DFT results

* tetragonal In2PN (P-4m2, tetragonal): PBE unit cell volume (4 atoms) 83.05 Å³
* triclinic Se5S3 (P1, triclinic): rVV10 unit cell volume (8 atoms) 220.6 Å³
* trigonal Sr2H2O2ClBr (P3m1, trigonal): PBEsol unit cell volume 150.4 Å³, number of atoms in the cell 8, volume per atom 18.81 Å³
* K2GeTe4 (P21/c): r2SCAN unit cell volume (28 atoms) 1077 Å³
* cubic BaLi (Pm-3m, cubic): revPBE+D3(BJ) unit cell volume (Z = 1) 81.12 Å³
* orthorhombic ordered In0.4Al0.6As0.4Sb0.6 (Imm2, orthorhombic): HSE06 unit cell volume (20 atoms) 576.0 Å³
* Zn2AsBr (I-42d): r2SCAN+rVV10 unit cell volume 391.2 Å³, number of formula units Z 4
* tetragonal RbTlCl2 (P4/mmm, tetragonal): r2SCAN+rVV10 unit cell volume 113.2 Å³, number of atoms in the cell 4
* orthorhombic Y3Ga7 (Cmmm, orthorhombic): PBEsol unit cell volume (Z = 2) 389.2 Å³, volume per atom 19.46 Å³
* Na2W2O7 (Fd-3m): r2SCAN unit cell volume 1090 Å³, number of atoms in the cell 88, volume per atom 12.39 Å³
* hexagonal ordered Si0.5Ge0.5 (P63/mmc, hexagonal): PBEsol unit cell volume (4 atoms) 71.21 Å³
* monoclinic IrI3F2 (C2/m, monoclinic): rev-vdW-DF2 unit cell volume 591.8 Å³, number of atoms in the cell 24